First-principles data

high-temperature BaGeO3, Ni interstitial by r2SCAN, against HSE06's band edges -> donor ionisation energy (E_C − E_D) 1.27 eV, min(E_T − E_V, E_C − E_T) for the deepest defect level 2.52 eV
Hg4LaCd (space group P4/mmm) by LDA (VWN) -> density of states within about 0.2 eV of the Fermi energy 0.626 states/eV per atom
orthorhombic Cs3AuGe4 (space group #59), (100)-oriented surface, thickness t = 14.2 Å by HISS -> CBM depth below vacuum 1.82 eV
orthorhombic SiO2 (space group #19) by r2SCAN + spin-orbit coupling -> valence-band spin-splitting energy 0.00 meV, conduction-band spin splitting 0.00 meV
tetragonal TbPdSb2 (space group #129) by r²SCAN -> plasma energy ħω_p 4.50 eV, v_F,rms 5.79 ×10⁵ m/s, figure of merit ρ_0λ 15.4 ×10⁻¹⁶ Ω m², plasma frequency along the direction where it is lowest 2.92 eV, largest principal value of ω_p 5.11 eV, resistivity × MFP along the best axis 12.1 ×10⁻¹⁶ Ω m²
2D heterostructure WSi2N4/SbI3 by r2SCAN+rVV10 with HSE06 band edges -> conduction-band offset (WSi2N4 minus SbI3) 1.091 eV
CsTaWN4 (space group P-3m1), (0001) surface by r2SCAN+rVV10 -> γ_surf 0.19 J m⁻²
triclinic C9H17NO2 (space group #2) by r2SCAN+rVV10 -> formation energy relative to the convex hull 78 meV per atom, cohesion energy 4.43 eV per atom, ρ_calc 1.37 g/cc
tetragonal Sc6InBi (space group #123) by r²SCAN -> imaginary part of the interband dielectric function at 3 eV 11, imaginary part of the interband dielectric function at 5 eV 7.5
tetragonal CaRuRhB2 (space group #119) by r²SCAN -> number of 4d electrons per ruthenium atom in filled states 7.4, barycentre of the filled part of the Ru 4d band referenced to the Fermi energy -2.92 eV, number of 4d electrons per rhodium atom in filled states 8.2, barycentre of the filled part of the Rh 4d band referenced to the Fermi energy -3.51 eV, number of 2p electrons per boron atom in filled states 2.4, barycentre of the filled part of the B 2p band referenced to the Fermi energy -3.71 eV
monoclinic CsLaCoCl6 (space group #5) by r2SCAN+U+rVV10 -> formation energy relative to the convex hull 110 meV per atom, ρ_calc 2.93 g/cc
GeAs2Te4 (space group Pnma) by r2SCAN + spin-orbit coupling -> valence-band spin-splitting energy 0.00 meV, spin-splitting coefficient α_VB 0.00 eV Å, conduction-band spin splitting 0.00 meV, conduction-band spin-splitting coefficient α 0.00 eV Å
GeO (space group Pca21), Mg on Ge's site, in the growth that favours it most by r2SCAN+rVV10 with HSE06 band edges -> defect formation enthalpy with the Fermi energy at midgap 1.32 eV
Sr2Ag4Zn (space group P21/m) by r²SCAN -> number of 4d electrons per silver atom in filled states 9.9, barycentre of the filled part of the Ag 4d band referenced to the Fermi energy -5.00 eV, number of 3d electrons per zinc atom in filled states 10, barycentre of the filled part of the Zn 3d band referenced to the Fermi energy -7.34 eV
hexagonal Nb2V3Ir (space group #194) by r²SCAN -> magnitude of e²qQ/h at the V site 3.37 MHz, highest NQR transition frequency for V 0.645 MHz
trigonal HfTa3C2 (space group #164), (0001)-oriented surface by r²SCAN (remark: on (0001), next to Ta) -> activation barrier E_a for H2(ads) dissociation calculated with the r2SCAN functional 0.00 eV, H2 dissociation TS energy (r2SCAN) -0.62 eV